Calculated properties

According to r²SCAN, Mg2GaAl [C2/m, no. 12] has an atomic volume of 18.7 Å^3/atom.